{"compound": "ordered Ga0.5Al0.5P", "space_group": "I-42d", "method": "B1WC", "cell volume V (16 atoms) [Å³]": 321.2}
{"compound": "Cl2K4O2", "space_group": "I4/mmm", "method": "r2SCAN+rVV10", "cell volume V [Å³]": 417.3, "number of atoms in the cell": 16}
{"compound": "As2TiVZr2", "space_group": "Immm", "method": "r2SCAN+D3(BJ)-ATM", "unit-cell volume [Å³]": 203.5, "number of formula units Z": 2}
{"compound": "MgHg2Zn2O5", "space_group": "R3m", "method": "SevenNet-l3i5 (machine-learned potential)", "cell volume V (hexagonal axes) [Å³]": 439.4, "number of formula units Z": 3}
{"compound": "hexagonal zirconium monoxide", "space_group": "P-62m", "method": "SevenNet-0 (machine-learned potential)", "volume of the unit cell (6 atoms) [Å³]": 76.33}
{"compound": "NaInTe2", "space_group": "Ibam", "method": "HSE06 hybrid DFT", "conventional cell volume (16 atoms) [Å³]": 513.4}
{"compound": "Ti3W", "space_group": "Fm-3m", "method": "r2SCAN meta-GGA", "volume of the unit cell [Å³]": 264.3, "number of formula units Z": 4}
{"compound": "BaCaCl4", "space_group": "P212121", "method": "r2SCAN+rVV10", "unit cell volume [Å³]": 680.4, "number of formula units Z": 4}
{"compound": "Ag2SeSiTe2", "space_group": "Cmc21", "method": "r2SCAN+rVV10", "cell volume (24 atoms) [Å³]": 668.6, "volume per atom [Å³]": 27.86}
{"compound": "InGa3PAs3", "space_group": "Amm2", "method": "r2SCAN meta-GGA", "unit cell volume [Å³]": 376.1, "number of formula units Z": 2}
{"compound": "Cu2O5S2Sc2Sr3", "space_group": "I4/mmm", "method": "B3LYP", "volume of the unit cell [Å³]": 447.4, "number of atoms in the cell": 28, "volume per atom [Å³]": 15.98}
{"compound": "Sr3CaBr8", "space_group": "I4/mmm", "method": "DFT (PBEsol)", "unit cell volume [Å³]": 758.8, "number of formula units Z": 2}
{"compound": "Ni7Ti2", "space_group": "Fmmm", "method": "PET-OMat-S (machine-learned potential)", "cell volume [Å³]": 426.8, "number of atoms in the cell": 36, "volume per atom [Å³]": 11.86}
{"compound": "Cs3FH2", "space_group": "Immm", "method": "DFT (PBEsol)", "cell volume (Z = 2) [Å³]": 346.5}
{"compound": "BaClSb", "space_group": "P21/m", "method": "r2SCAN+rVV10", "volume of the unit cell (Z = 2) [Å³]": 189.7}
{"compound": "AuLaSiZn2", "space_group": "Imm2", "method": "DFT (PBEsol)", "volume of the unit cell (Z = 2) [Å³]": 188.2}
{"compound": "AsB2In4P3Sb2", "space_group": "Cm", "method": "PET-OMAD-S (machine-learned potential)", "conventional cell volume [Å³]": 503.2, "number of formula units Z": 2}
{"compound": "AlGaN3Sc", "space_group": "Imm2", "method": "r2SCAN meta-GGA", "unit cell volume [Å³]": 116.9, "number of formula units Z": 2, "volume per atom [Å³]": 9.745}
{"compound": "Al2AuCu9", "space_group": "P-3m1", "method": "MACE-MPA-0 (machine-learned potential)", "unit cell volume (12 atoms) [Å³]": 154.8}
{"compound": "LuB6", "space_group": "Pm-3m", "method": "rev-vdW-DF2", "cell volume V (Z = 1) [Å³]": 67.09, "volume per atom [Å³]": 9.584}
{"compound": "CoNi2Sn4", "space_group": "C2/m", "method": "SevenNet-0 (machine-learned potential)", "unit cell volume (14 atoms) [Å³]": 254.9}
{"compound": "CuMnTe4", "space_group": "P2/m", "method": "r2SCAN+rVV10", "unit cell volume (Z = 1) [Å³]": 156.5}
{"compound": "AgBrK2O", "space_group": "P4/mmm", "method": "DFT-LDA", "unit cell volume (Z = 1) [Å³]": 112.8}
{"compound": "NaO6ScTi2", "space_group": "R3", "method": "PBE0", "unit-cell volume (hexagonal axes) [Å³]": 331.5, "number of atoms in the cell": 30}